Calculated properties

[r²SCAN] LiCa3OsO6 (R-3c), (01-12) surface, ending in half a plane of LiCa over O: displacement of surface lithium atoms away from the middle of the slab = -0.15 Å, displacement of surface calcium atoms away from the middle of the slab = -0.29 Å